crystal & space group & theory & result \\
\hline
ZnInAlTe$_2$Se$_2$ & C2, no. 5 & r²SCAN+rVV10 & electron effective mass at 7° from the a axis 0.17 m₀; electron mass parallel to the b-axis 0.22 m₀; m$_e$* at 7° from the ab-plane normal 0.25 m₀ \\
AgCd$_3$Cl$_8$ & C2/m, no. 12 & r²SCAN+rVV10 & effective electron mass along a* 1.6 m₀; electron mass parallel to the b-axis 2.6 m₀; conduction-band effective mass along c 3.0 m₀ \\